{"formula": "La4Ni2In3", "sg": "P2/m", "xc": "r²SCAN", "bare Drude plasma energy [eV]": 2.78, "minimum principal-axis bare plasma energy ħω_p,min [eV]": 2.07, "lowest plasmon frequency [eV]": 11.90, "−ε1/ε2 at 633 nm": 0.06, "αs (opaque sample) [%]": 42, "visible transmittance T_vis at a film thickness of 10 nm [%]": 24}
{"formula": "NdPt5", "sg": "P6/mmm", "xc": "r²SCAN", "bare Drude plasma energy [eV]": 5.25, "minimum principal-axis bare plasma energy ħω_p,min [eV]": 4.61, "lowest plasmon frequency [eV]": 9.51, "−ε1/ε2 at 633 nm": 0.30, "αs (opaque sample) [%]": 34, "visible transmittance T_vis at a film thickness of 10 nm [%]": 19}